Simulation summary

Within r²SCAN, TiNbGe (P4/nmm, #129) is found to have a unit cell volume (Z = 2) of 98.34 Å³ and a volume per atom of 16.39 Å³. Within SCAN+rVV10, Sr2In2O5 (P4/mmm, #123) is found to have a unit cell volume of 136.0 Å³ and a number of atoms in the cell of 9. Within r2SCAN+SOC, MgTiPt6 (P4/mmm, #123) is found to have a unit cell volume (8 atoms) of 120.2 Å³. Within SevenNet-l3i5 (machine-learned potential), TiNbB2 (Pm, #6) is found to have a unit cell volume (4 atoms) of 44.36 Å³. Within r²SCAN, Sr2(CN2)Cl2 (C2/m) is found to have a unit cell volume (Z = 2) of 296.8 Å³. Within AM05, TiSi2-type RuAl2 is found to have a unit cell volume (24 atoms) of 328.2 Å³. wurtzite-stannite Cu2MnSiSe4 was studied in r2SCAN+rVV10, where its unit cell volume (16 atoms) equals 342.2 Å³. Zn2P2O7 (P21/c) was studied in r²SCAN, where its unit cell volume (22 atoms) equals 237.4 Å³ and its volume per atom equals 10.79 Å³. 3C-SiC (F-43m, #216) was studied in MS2, where its unit cell volume equals 83.12 Å³, its number of atoms in the cell equals 8 and its volume per atom equals 10.39 Å³. Ca2RuAg3O6 (C2/m, #12) was studied in MACE-MPA-0 (machine-learned potential), where its unit cell volume equals 368.2 Å³ and its number of atoms in the cell equals 24. LiCm(CO3)2 (C2/c) was studied in r²SCAN, where its unit cell volume equals 432.4 Å³ and its number of atoms in the cell equals 40. Within r²SCAN, MnAu4Zn2 (I4/mmm) is found to have a unit cell volume of 243.2 Å³, a number of atoms in the cell of 14 and a volume per atom of 17.37 Å³. defect chalcopyrite ZnGa2Te4 (I-4) was studied in PET-OMAD-S+D3(BJ) (machine-learned potential), where its unit cell volume (Z = 2) equals 392.2 Å³ and its volume per atom equals 28.01 Å³. SrRh (R-3m) was studied in r²SCAN, where its unit cell volume (hexagonal axes) equals 397.8 Å³ and its number of atoms in the cell equals 12. Within r²SCAN, TlLuZrF10 (P2_1, #4) is found to have a unit cell volume of 444.9 Å³, a number of formula units Z of 2 and a volume per atom of 17.11 Å³. AgTi(PO4)2 (C2/m, #12) was studied in r²SCAN, where its unit cell volume equals 294.5 Å³, its number of formula units Z equals 2 and its volume per atom equals 12.27 Å³.